DFT results

MACE-MPA-0+D3(BJ) (machine-learned potential) gives In4AlGa3P6As2 (Pm, no. 6) a unit cell volume (16 atoms) of 378.0 Å³. GFN1-xTB (tight binding) gives brookite (titanium dioxide) a unit cell volume of 230.7 Å³ and a number of atoms in the cell of 24. SCAN+rVV10 gives Au2Ga2Sn (P-3m1) a unit cell volume (5 atoms) of 100.2 Å³ and a volume per atom of 20.03 Å³. PET-OMat-S (machine-learned potential) gives NiTe2 (Pnnm) a unit cell volume of 136.3 Å³ and a number of atoms in the cell of 6. DFT (PBEsol) gives Ho2ZnTiO6 (P21/c) a unit cell volume (40 atoms) of 446.4 Å³. DFT (PBEsol) predicts that SiWO5 (I4mm) has a unit cell volume (Z = 2) of 207.4 Å³. DFT (PBEsol) predicts that half-Heusler LiAlSi has a unit cell volume of 205.3 Å³ and a number of atoms in the cell of 12. PET-MAD-S 1.6 (machine-learned potential) predicts that SnWS5 (I4mm, no. 107) has a unit cell volume of 428.4 Å³ and a number of formula units Z of 2. r2SCAN+rVV10 gives TlAgPbTe2 (R-3m, no. 166) a unit cell volume (hexagonal axes) of 937.8 Å³ and a number of formula units Z of 6. r2SCAN meta-GGA gives CaLaGe3 (Fmmm, no. 69) a unit cell volume of 1038 Å³ and a number of atoms in the cell of 40. r2SCAN meta-GGA gives NbMn3Al9 (P63/mmc, no. 194) a unit cell volume (Z = 2) of 397.0 Å³. DFT (PBE) gives sodium tetrafluoroaluminate (Cmcm, no. 63) a unit cell volume (24 atoms) of 299.0 Å³.